[DFT (r2SCAN)] ScMoB2 (Pmc21): optical absorption per unit volume of a small spherical particle in water between 400 and 700 nm = 12 μm²/μm³, optical absorption per unit volume of a small spherical particle in water between 700 and 1350 nm = 4.1 μm²/μm³
[DFT (r2SCAN)] Sc₄Ni₃Ir (No. 47): optical absorption per unit volume of a small spherical particle in water between 400 and 700 nm = 20 μm²/μm³, optical absorption per unit volume of a small spherical particle in water between 700 and 1350 nm = 7.7 μm²/μm³
[DFT (r2SCAN)] RbNa₂Ge₁₇ (No. 227): optical absorption per unit volume of a small spherical particle in water between 400 and 700 nm = 7.1 μm²/μm³, optical absorption per unit volume of a small spherical particle in water between 700 and 1350 nm = 13 μm²/μm³
[DFT (r2SCAN)] ScHfGe₄ (No. 38): optical absorption per unit volume of a small spherical particle in water between 400 and 700 nm = 13 μm²/μm³, optical absorption per unit volume of a small spherical particle in water between 700 and 1350 nm = 3.8 μm²/μm³
[DFT (r2SCAN)] MgIn12Bi3 (P4/mmm): optical absorption per unit volume of a small spherical particle in water between 400 and 700 nm = 6.4 μm²/μm³, optical absorption per unit volume of a small spherical particle in water between 700 and 1350 nm = 1.3 μm²/μm³
[DFT (r2SCAN)] Rh₃In₂Sb (No. 63): optical absorption per unit volume of a small spherical particle in water between 400 and 700 nm = 21 μm²/μm³, optical absorption per unit volume of a small spherical particle in water between 700 and 1350 nm = 4.8 μm²/μm³
[DFT (r2SCAN)] HfGa₂ (No. 65): optical absorption per unit volume of a small spherical particle in water between 400 and 700 nm = 10 μm²/μm³, optical absorption per unit volume of a small spherical particle in water between 700 and 1350 nm = 4.5 μm²/μm³
[DFT (r2SCAN)] CaRh₆SiP₃ (No. 187): optical absorption per unit volume of a small spherical particle in water between 400 and 700 nm = 12 μm²/μm³, optical absorption per unit volume of a small spherical particle in water between 700 and 1350 nm = 5.2 μm²/μm³
[DFT (r2SCAN)] Ca₂AgIn₅ (No. 63): optical absorption per unit volume of a small spherical particle in water between 400 and 700 nm = 12 μm²/μm³, optical absorption per unit volume of a small spherical particle in water between 700 and 1350 nm = 3.6 μm²/μm³
[DFT (r2SCAN)] Ti4CoGe (P4/mcc): optical absorption per unit volume of a small spherical particle in water between 400 and 700 nm = 12 μm²/μm³, optical absorption per unit volume of a small spherical particle in water between 700 and 1350 nm = 5.0 μm²/μm³
[DFT (r2SCAN)] BaAu2Si2 (Fddd): optical absorption per unit volume of a small spherical particle in water between 400 and 700 nm = 17 μm²/μm³, optical absorption per unit volume of a small spherical particle in water between 700 and 1350 nm = 6.5 μm²/μm³
[r²SCAN+rVV10] Zr₂SiAsTe₂ (No. 115): optical absorption per unit volume of a small spherical particle in water between 400 and 700 nm = 9.1 μm²/μm³, optical absorption per unit volume of a small spherical particle in water between 700 and 1350 nm = 6.6 μm²/μm³
[DFT (r2SCAN)] Ni₅Cu₂Al (No. 139): optical absorption per unit volume of a small spherical particle in water between 400 and 700 nm = 17 μm²/μm³, optical absorption per unit volume of a small spherical particle in water between 700 and 1350 nm = 3.5 μm²/μm³
[r²SCAN+rVV10] BiPtTe (No. 156): optical absorption per unit volume of a small spherical particle in water between 400 and 700 nm = 13 μm²/μm³, optical absorption per unit volume of a small spherical particle in water between 700 and 1350 nm = 5.3 μm²/μm³
[r²SCAN+rVV10] ZrBi₃ (No. 63): optical absorption per unit volume of a small spherical particle in water between 400 and 700 nm = 11 μm²/μm³, optical absorption per unit volume of a small spherical particle in water between 700 and 1350 nm = 3.9 μm²/μm³
[r²SCAN+rVV10] rock-salt ThSe: optical absorption per unit volume of a small spherical particle in water between 400 and 700 nm = 38 μm²/μm³, optical absorption per unit volume of a small spherical particle in water between 700 and 1350 nm = 3.5 μm²/μm³
[DFT (r2SCAN)] MgPd2In6 (C2/m): optical absorption per unit volume of a small spherical particle in water between 400 and 700 nm = 12 μm²/μm³, optical absorption per unit volume of a small spherical particle in water between 700 and 1350 nm = 2.9 μm²/μm³
[DFT (r2SCAN)] Nb₆VSn (No. 65): optical absorption per unit volume of a small spherical particle in water between 400 and 700 nm = 12 μm²/μm³, optical absorption per unit volume of a small spherical particle in water between 700 and 1350 nm = 3.5 μm²/μm³
[DFT (r2SCAN)] Ti₂Ni₉Cu (No. 123): optical absorption per unit volume of a small spherical particle in water between 400 and 700 nm = 9.5 μm²/μm³, optical absorption per unit volume of a small spherical particle in water between 700 and 1350 nm = 2.3 μm²/μm³
[DFT (r2SCAN)] Sc₃P₂Se (No. 164): optical absorption per unit volume of a small spherical particle in water between 400 and 700 nm = 11 μm²/μm³, optical absorption per unit volume of a small spherical particle in water between 700 and 1350 nm = 12 μm²/μm³
[r²SCAN+rVV10] AuSbSe (No. 31): optical absorption per unit volume of a small spherical particle in water between 400 and 700 nm = 15 μm²/μm³, optical absorption per unit volume of a small spherical particle in water between 700 and 1350 nm = 3.6 μm²/μm³
[DFT (r2SCAN)] Cu₄AuGe (No. 74): optical absorption per unit volume of a small spherical particle in water between 400 and 700 nm = 20 μm²/μm³, optical absorption per unit volume of a small spherical particle in water between 700 and 1350 nm = 2.7 μm²/μm³
[DFT (r2SCAN)] Y₄Rh₃Au (No. 123): optical absorption per unit volume of a small spherical particle in water between 400 and 700 nm = 25 μm²/μm³, optical absorption per unit volume of a small spherical particle in water between 700 and 1350 nm = 5.9 μm²/μm³
[DFT (r2SCAN)] NiZnSn (No. 129): optical absorption per unit volume of a small spherical particle in water between 400 and 700 nm = 14 μm²/μm³, optical absorption per unit volume of a small spherical particle in water between 700 and 1350 nm = 7.1 μm²/μm³
[DFT (r2SCAN)] Ca₂Ag₂Zn (No. 127): optical absorption per unit volume of a small spherical particle in water between 400 and 700 nm = 35 μm²/μm³, optical absorption per unit volume of a small spherical particle in water between 700 and 1350 nm = 4.0 μm²/μm³
[DFT (r2SCAN)] CaMg₂Zn (No. 129): optical absorption per unit volume of a small spherical particle in water between 400 and 700 nm = 19 μm²/μm³, optical absorption per unit volume of a small spherical particle in water between 700 and 1350 nm = 2.8 μm²/μm³
[r²SCAN+rVV10] La₆Ge₃I₅ (No. 12): optical absorption per unit volume of a small spherical particle in water between 400 and 700 nm = 12 μm²/μm³, optical absorption per unit volume of a small spherical particle in water between 700 and 1350 nm = 6.2 μm²/μm³
[DFT (r2SCAN)] YMnFe4 (F-43m): optical absorption per unit volume of a small spherical particle in water between 400 and 700 nm = 16 μm²/μm³, optical absorption per unit volume of a small spherical particle in water between 700 and 1350 nm = 4.5 μm²/μm³
[DFT (r2SCAN)] SrLaAg₂Ge₂ (No. 164): optical absorption per unit volume of a small spherical particle in water between 400 and 700 nm = 23 μm²/μm³, optical absorption per unit volume of a small spherical particle in water between 700 and 1350 nm = 6.2 μm²/μm³
[DFT (r2SCAN)] TiCuAs₂ (No. 129): optical absorption per unit volume of a small spherical particle in water between 400 and 700 nm = 12 μm²/μm³, optical absorption per unit volume of a small spherical particle in water between 700 and 1350 nm = 3.6 μm²/μm³
[r²SCAN+rVV10] La₆AsTe₃S₂ (No. 12): optical absorption per unit volume of a small spherical particle in water between 400 and 700 nm = 14 μm²/μm³, optical absorption per unit volume of a small spherical particle in water between 700 and 1350 nm = 21 μm²/μm³
[DFT (r2SCAN)] MgZn₂Ga₃ (No. 65): optical absorption per unit volume of a small spherical particle in water between 400 and 700 nm = 4.0 μm²/μm³, optical absorption per unit volume of a small spherical particle in water between 700 and 1350 nm = 1.5 μm²/μm³